{"compound": "BiCe2Se6Tl3", "space_group": "C2/m, No. 12", "method": "r²SCAN+rVV10", "Bi-site V_zz [×10²¹ V/m²]": -7.83, "Bi-site field-gradient asymmetry parameter": 0.21, "magnitude of the Bi quadrupole coupling constant [MHz]": 79.9, "highest zero-field quadrupole resonance frequency of the Bi nuclei [MHz]": 13.3}
{"compound": "Ag2MgF4", "space_group": "I4/mmm", "method": "DFT (r2SCAN)", "B_0 [GPa]": 81}
{"compound": "O3PbSn", "space_group": "R-3, No. 148", "system": "substitutional bismuth impurity at the tin site, 1 in 8", "method": "BEEF-vdW", "remark": "doubtful: it includes the strain energy of another functional's geometry", "substitution energy E_sub [eV]": 2.58}
{"compound": "NaS4SiSm3Te3", "space_group": "P6_3, No. 173", "method": "hybrid DFT (HSE06)", "remark": "4f levels left out", "calculated VBM–CBM gap [eV]": 1.99}
{"compound": "Cl5HgRb3", "space_group": "I4/mcm, No. 140", "method": "r²SCAN+rVV10", "formation energy per atom [eV atom⁻¹]": -1.82}
{"compound": "Fe2Pt7", "space_group": "Fmmm, No. 69", "method": "PET-OMat-S (machine-learned potential)", "lowest Γ-point phonon frequency excluding acoustic modes (imaginary reported as negative) [cm⁻¹]": 81.89}
{"compound": "Pd3Rb2S4", "space_group": "Fmmm, No. 69", "system": "n-type carriers", "method": "r²SCAN + SOC", "remark": "The undoped crystal's own electrons and holes change the coefficient by 10 μV/K or more up to 10¹⁸ per cm³ at 900 K, and the second set's often at heavier doping and lower temperature too. Those values hang on the gap, and on giving electrons and holes the same relaxation time. r2SCAN usually makes a gap too narrow. HSE06 gives these bands a gap of 2.20 eV", "S at carrier concentration 1e+18 cm⁻³ and T = 300 K [uV/K]": -622, "S at carrier concentration 1e+19 cm⁻³ and T = 300 K [uV/K]": -425, "S at carrier concentration 1e+20 cm⁻³ and T = 300 K [uV/K]": -239, "S at carrier concentration 1e+21 cm⁻³ and T = 300 K [uV/K]": -88}
{"compound": "MgNbRhRu", "space_group": "F-43m, No. 216", "method": "DFT (r2SCAN)", "mean Bader effective charge Q_B of Mg [e]": 1.59, "mean Bader effective charge Q_B of Nb [e]": 1.25, "mean Bader effective charge Q_B of Ru [e]": -1.36, "mean Bader effective charge Q_B of Rh [e]": -1.48}
{"compound": "moganite (O2Si)", "system": "substitutional boron impurity at the silicon site, site 8f at 0.17 0.25 0.15", "method": "r²SCAN with HSE06 band edges", "remark": "further charges may be stable", "FWHM at 300 K of the luminescence from electron capture by a centre of charge 0 [eV]": 0.95}
{"compound": "Ce2EuF4S2", "space_group": "I4/mmm, No. 139", "method": "DFT (r2SCAN)", "real part of the dielectric function at 633 nm": 4.6, "absorptive part ε_2 of the complex permittivity for 633 nm light": 0.21}
{"compound": "In3Se4", "space_group": "R-3m, No. 166", "system": "two-dimensional structure, 1 layer", "method": "DFT-LDA", "cleaving energy [J/m2]": 0.19}
{"compound": "brannerite-type MgV2O6", "space_group": "C2/m", "system": "Dy on Mg's site", "method": "r²SCAN with HSE06 band edges", "remark": "further charges may be stable; 4f levels left out", "trap level E_t − E_v (+/0) [eV]": 3.12, "trap depth E_c − E_t (+/0) [eV]": 1.04}